{"compound": "Hf2 O1 Ti2", "space_group": "P-3m1, #164", "method": "DFT (PBEsol)", "conventional cell volume [Å³]": 80.37, "number of atoms in the cell": 5}
{"compound": "Sr3CaN2I2", "space_group": "Cm", "method": "r2SCAN+rVV10", "conventional cell volume [Å³]": 409.1, "number of atoms in the cell": 16}